{"compound": "BaSb2O6(10-12)/triclinic HfZrO4(001) [baddeleyite (001)]", "method": "r2SCAN+rVV10", "work of separation [J/m²]": 1.61, "shortest distance across [Å]": 1.99, "interface dipole [eV]": 1.21}
{"compound": "Mg2In3Sn2", "space_group": "P-1, triclinic", "method": "r2SCAN meta-GGA", "reflectance (450 nm) [%]": 86, "reflectance (550 nm) [%]": 86, "reflectance (633 nm) [%]": 85, "reflectance (650 nm) [%]": 85}
{"compound": "LaNiO2(O2)", "space_group": "P-1, triclinic", "system": "(110) surface plane, terminated by O over O and LaNi, from the bulk band edges", "method": "HSE06 hybrid DFT", "surface ionization energy [eV]": 6.23}
{"compound": "SbO(AsO4)", "space_group": "P212121, orthorhombic", "system": "As(Sb)", "method": "r2SCAN with HSE06 band edges", "transition level above valence band (+1/0) [eV]": 1.09, "transition level below conduction band (+1/0) [eV]": 2.88}
{"compound": "Fe2IrPt6", "space_group": "Fmmm, orthorhombic", "method": "r2SCAN meta-GGA", "field gradient Vzz (Fe) [×10²¹ V/m²]": 0.86, "field gradient's asymmetry (Fe)": 0.78}
{"compound": "C10H10OS", "space_group": "P-1", "method": "r2SCAN+rVV10", "energy above hull [meV/atom]": 273, "cohesive energy [eV/atom]": 4.82, "density [g/cm³]": 1.38}
{"compound": "C10H8Cl2CuN2", "space_group": "C2/c, monoclinic", "method": "r2SCAN+rVV10", "energy above hull [meV/atom]": 248, "cohesive energy [eV/atom]": 5.00, "density [g/cm³]": 1.96}
{"compound": "F-43m CuI(100) on I-42d CuInTe2(001), fit 3", "method": "r2SCAN+rVV10 with HSE06 band edges", "remark": "not checked against measurements", "valence offset (film less substrate) [eV]": -0.14, "conduction offset (film less substrate) [eV]": 1.58}
{"compound": "D023 Pd3In(001) surface", "system": "terminated by PdIn over 2 Pd", "method": "r2SCAN meta-GGA", "work function [eV]": 4.38}
{"compound": "CuBSeS", "space_group": "Cc, monoclinic", "system": "Be(B), in the growth that favours it most", "method": "r2SCAN with HSE06 band edges", "formation energy with Fermi level in mid gap [eV]": -0.43}
{"compound": "Ca2CuZn5", "space_group": "Cmcm, orthorhombic", "method": "r2SCAN meta-GGA", "volume [Å³ per atom]": 19.1}
{"compound": "Sr3CaHf4O12", "space_group": "Pm, monoclinic", "system": "Li(Sr), site 1a at 0.48 0 0.51", "method": "r2SCAN with HSE06 band edges", "emission width at 300 K (electron capture at charge 0) [eV]": 0.64}
{"compound": "antifluorite K2PtCl6", "method": "r2SCAN+SOC", "undoped Seebeck coefficient (900 K) [μV/K]": -766}
{"compound": "PbSe(111) grown on MoSe2(0001)", "method": "r2SCAN+rVV10 with HSE06 band edges", "valence offset (film less substrate) [eV]": 1.12}
{"compound": "Co7In", "space_group": "Fm-3m", "system": "at 2.5 GPa", "method": "PBEsol+DMFT", "largest lasting moment of a d shell in the paramagnet [μB]": 0.794, "largest instantaneous moment of a d shell [μB]": 1.655, "mass enhancement of the quasiparticles": 2.241}
{"compound": "Ca2ScAuO6", "space_group": "Fm-3m", "method": "r2SCAN+D3(BJ)", "remark": "without LO-TO splitting", "highest zone-center phonon [cm⁻¹]": 857}
{"compound": "AlB3P2As2", "space_group": "P3m1, trigonal", "method": "r2SCAN meta-GGA", "volume [Å³ per atom]": 14.6}
{"compound": "Nb2OTe4Cl10", "space_group": "P-1, triclinic", "method": "r2SCAN+rVV10", "hole mass (at 5° from c) [m_e]": 1.4, "hole mass (at 18° from [1−10]) [m_e]": 4.0, "hole mass (at 13° from [110]) [m_e]": 12}
{"compound": "Sr2Rh", "space_group": "Fm-3m", "method": "TM", "volume [Å³ per atom]": 32.0}
{"compound": "Sc5Ga", "space_group": "Cmmm, orthorhombic", "method": "r2SCAN meta-GGA", "calculated band gap [eV]": 0.00}
{"compound": "Ni2PtCu", "space_group": "I4/mmm", "method": "r2SCAN meta-GGA", "absorption of a small sphere in water (400 to 700 nm) [μm²/μm³]": 15, "absorption of a small sphere in water (700 to 1350 nm) [μm²/μm³]": 3.1}
{"compound": "NaSrScCl6", "space_group": "P-31c", "method": "r2SCAN+rVV10 shifted to the HSE06 gap", "onset of direct absorption at 1 per μm [eV]": 5.55, "calculated onset above band gap [eV]": 0.12, "onset of direct absorption at 10 per μm [eV]": 5.59, "direct absorption at 589 nm [per μm]": 0.00, "efficiency of an ideal solar cell 0.5 μm thick by direct absorption [%]": 0.0}
{"compound": "SrAg2Au", "space_group": "Cmcm", "method": "r2SCAN meta-GGA", "absorption of a small sphere in water (400 to 700 nm) [μm²/μm³]": 27, "absorption of a small sphere in water (700 to 1350 nm) [μm²/μm³]": 5.0}
{"compound": "RbMgBO3", "space_group": "P213, cubic", "system": "V(Rb)[0], 24-atom cell", "method": "HSE06 hybrid DFT", "calculated widest gap near the Fermi level [eV]": 5.885, "calculated gap between filled and empty levels [eV]": 0.000, "net spin moment of the cell [μB]": 1, "largest spin moment on one atom [μB]": 0.096}